Computed values

We ran PBEsol on ordered Sr0.5Ca1.5GeS4 in C2 and found that its cell volume V is 702.1 Å³, its number of atoms in the cell is 28 and its volume per atom is 25.07 Å³.
We ran r2SCAN+rVV10 on K3Na3GeI8 in R-3m and found that its cell volume V (hexagonal axes) is 1753 Å³ and its number of formula units Z is 3.